{"formula": "Bi2Te2S on GaS", "xc": "r2SCAN+rVV10", "interface binding energy [meV Å⁻²]": 13.1, "van der Waals gap [Å]": 3.57, "interface dipole Δ [eV]": 0.0332}